{"formula": "BiGa4Au3Ba2", "sg": "P-4m2", "xc": "r2SCAN", "bulk resistivity times mean free path along the axis where the product is largest [×10⁻¹⁶ Ω m²]": 76.1}
{"formula": "Fe4Ti2O9", "sg": "Cc", "xc": "HSE06", "calculated E_g (direct) [eV]": 1.56}
{"formula": "Pd4Y3Si4", "sg": "Immm", "xc": "r2SCAN", "N_4d(E_F) of Y in states/(eV·Y atom)": 0.72, "N_4d(E_F) of Pd in states/(eV·Pd atom)": 0.35, "N_3p(E_F) of Si in states/(eV·Si atom)": 0.54}
{"formula": "2H-PbI2", "sg": "P-3m1", "case": "at 300 K", "xc": "r2SCAN+rVV10", "κ_L along a [W/(m K)]": 1.0, "b-axis lattice thermal conductivity [W/(m K)]": 1.0, "lattice thermal conductivity along [001] [W/(m K)]": 0.50}
{"formula": "InCd2LiS4", "sg": "Cm", "xc": "a thermal average over PBEsol's bands (fitted to HSE06's)", "electron conductivity effective mass (HSE06) [mₑ]": 0.249}
{"formula": "AlInAg2Te4", "sg": "I-4", "case": "interstitial hydrogen atom (H_i), in the growth that favours it most", "xc": "r2SCAN+rVV10 with HSE06 band edges", "formation energy ΔE_f with the Fermi level at the center of the bandgap [eV]": 1.86}
{"formula": "cation-ordered wurtzite WZn3N4", "case": "nitrogen-site carbon (CN), site 4b at 0.24 0.67 0.62", "xc": "r2SCAN with HSE06 band edges", "remark": "further charges may be stable", "zero-phonon line (ZPL) for electron capture at q = 0 [eV]": 2.78, "Franck–Condon shift for electron capture at charge 0 [eV]": 0.34, "average phonon energy for electron capture in charge state 0 [meV]": 67, "lower bound on the HR factor for electron capture at charge 0": 5.1, "classical barrier for nonradiative electron capture in the 0 charge state [eV]": 4.36, "luminescence band maximum for radiative capture of an electron by the defect with charge 0 [eV]": 2.44}
{"formula": "HfO2", "sg": "Pbcn", "case": "+0.75% uniaxial strain along [001]", "xc": "HSE06", "longest Hf bond length in the first coordination shell [angstrom]": 2.146, "average lateral strain [%]": -0.204}
{"formula": "Ti3O5", "sg": "Cmc21", "xc": "r2SCAN+U", "44 component of the elastic stiffness tensor in Voigt notation [GPa]": 73.8, "55 component of the elastic stiffness tensor in Voigt notation [GPa]": 70.9, "66 component of the elastic stiffness tensor in Voigt notation [GPa]": 30.6}
{"formula": "TiGeTe6", "sg": "C2/m", "case": "holes in the valence band", "xc": "HSE06 + spin-orbit coupling", "maximum S²σ/τ at 300 K [×10¹⁰ W/(m K² s)]": 15, "maximum S²σ/τ at 600 K [×10¹⁰ W/(m K² s)]": 25, "maximum S²σ/τ at 900 K [×10¹⁰ W/(m K² s)]": 29}
{"formula": "columbite TiO2", "measured": "TiO2 (rutile, P42/mnm): electronic permittivity = 7 (single crystal, direction not clearly stated)", "xc": "r2SCAN", "most intense Raman peak [cm^-1]": 177, "percentage of the total Raman spectral area in the strongest line": 19, "scattering efficiency of the strongest Raman line [×10⁻⁹ per cm per sr]": 1200, "total Raman scattering efficiency S [×10⁻⁹ per cm per sr]": 6200, "average high-frequency dielectric constant ε_∞": 6.69}
{"formula": "CuPbRb2F6", "sg": "I4/m", "xc": "r2SCAN+U", "energy above hull (E_hull) [meV per atom]": 37, "crystallographic density D_x [g cm⁻³]": 5.36, "SOC-corrected formation energy [eV atom⁻¹]": -2.498}
{"formula": "β-Li3PO4", "sg": "Pmn21", "case": "F on O's site, site 2a at 0 0.82 0.83, in the growth that favours it most", "xc": "r2SCAN with HSE06 band edges", "remark": "further charges may be stable", "formation energy in the +1 charge state with the Fermi level at the valence band maximum [eV]": -2.47, "formation energy in the 0 charge state with the Fermi level at the valence band maximum [eV]": 2.63, "formation energy in the -1 charge state with the Fermi level at the valence band maximum [eV]": 7.68}
{"formula": "Pm-3m YPt3(100) on I4/mmm TiH2(101)", "xc": "r2SCAN+rVV10", "work of separation W_sep [J m⁻²]": 3.21, "minimum atom–atom distance between film and substrate [angstrom]": 1.78, "work function of YPt3 minus that of TiH2 [eV]": 1.21}
{"formula": "AuAgHf2", "sg": "P4mm", "xc": "r2SCAN", "average QTAIM atomic volume of Hf [Å^3]": 17.2, "average QTAIM atomic volume of Ag [Å^3]": 19.5, "average QTAIM atomic volume of Au [Å^3]": 22.6}
{"formula": "AlAgSiS4", "sg": "I-4", "xc": "HSE06", "cell volume per atom [Å3/atom]": 22.4}